Simulation summary

| Compound | Symmetry | System | Functional | Remark | Result |
|---|---|---|---|---|---|
| SiH3BrClF | Pnma | - | r²SCAN+D3(BJ) | - | frequency of the lowest Γ-point optical mode (negative values denote imaginary frequencies) 26.38 1/cm |
| Br$_4$Cu$_2$Zn(101) slab | I$\bar{4}$2m, tetragonal | t$_{film}$ = 10.0 Å | hybrid DFT (HSE06) | - | mean nearest-neighbour distance 2.405 Å; z$_{max}$ − z$_{min}$ of the slab's atomic positions 9.023 Å; min. internuclear distance 2.364 Å |
| Ag3VSe3S | R3m | (0001) surface, ending in V over 3 Se | r²SCAN+rVV10 | - | vacuum work function 4.9 eV |
| Ni3Au2Zn3 | P-4m2 | -0.75% uniaxial strain along [001] | LDA+SOC | - | average DOS within approximately ±0.2 eV of the Fermi level 0.417 states/eV per atom |
| AgEuMg$_2$(112) slab | Cmcm, orthorhombic | - | DFT (r2SCAN) | - | vacuum work function 3.4 eV |
| C$_2$Nb$_3$ | P$\bar{3}$m1, trigonal | - | DFT (r2SCAN) | - | mean Bader atomic volume of niobium 14.0 Å3; mean Bader atomic volume of carbon 11.4 Å3 |
| AlAu$_2$Cu$_3$ | Cmmm, orthorhombic | - | DFT (r2SCAN) | - | ħω_p 6.92 eV; √⟨v_F²⟩ 9.39 ×10⁵ m/s; ρλ 9.94 ×10⁻¹⁶ Ω m²; minimum plasma frequency 6.67 eV; largest principal plasma frequency 7.09 eV; resistivity–mean free path product along the best axis 9.60 ×10⁻¹⁶ Ω m² |
| Hf3NiRhAuAl3 | P-6 | - | DFT (r2SCAN) | - | zz component of the Ni electric-field-gradient tensor in its principal axis system 2.47 ×10²¹ V/m²; asymmetry parameter of the electric field gradient at Ni 0.00 |
| largely disordered Zr3Cr on amorphous Al2O3 with 7 O/nm² between them | - | - | DFT (r2SCAN) | a learned potential made the glass; this method failed its lab check | effective metal work function 3.408 eV |
| Al$_{13}$Mg$_3$O$_2$ | P$\bar{3}$m1, trigonal | - | DFT (r2SCAN) | - | mean atomic volume 15 Å³ per atom |
| Ca2Ir2GaAl3 | Cm | - | DFT (r2SCAN) | - | calculated electronic band gap E$_g$ with SOC included 0.00 eV |
| AlBaGaTe$_4$ | P4/nbm, tetragonal | - | hybrid DFT (HSE06) | - | calculated band gap 1.7 eV |
| BaInPtSn$_2$ | Imm2, orthorhombic | +0.8% (001) biaxial strain | SG4 | - | average DOS within approximately ±0.2 eV of the Fermi level 0.401 states/eV per atom; strain energy per atom 0.883 meV/atom; ⟨σ$_∥$⟩ (tension positive) 0.726 GPa |
| Cs2TlBr3 | C2/m | - | r²SCAN+rVV10 | - | nearest-neighbour Tl–Br distance 3.37 Å; nearest-neighbour Cs–Br distance 3.50 Å |
| Cu$_8$In$_3$Sn | R3m, rhombohedral | - | DFT (r2SCAN) | - | imaginary part of the interband dielectric function at 0.5 eV 65; imaginary part of the interband dielectric function at 0.75 eV 67; imaginary part of the interband dielectric function at 1 eV 82; imaginary part of the interband dielectric function at 1.25 eV 73; imaginary part of the interband dielectric function at 1.5 eV 38; imaginary part of the interband dielectric function at 2 eV 22 |
| CaPtSn | P$\bar{6}$2m, hexagonal | - | DFT (r2SCAN) | - | Pt 5d orbital occupancy per atom 9.3; E$_F$-referenced center of mass of the occupied Pt 5d partial DOS -3.32 eV; Sn 5s orbital occupancy per atom 1.6; E$_F$-referenced center of mass of the occupied Sn 5s partial DOS -7.54 eV; Sn 5p orbital occupancy per atom 3.1; E$_F$-referenced center of mass of the occupied Sn 5p partial DOS -3.01 eV |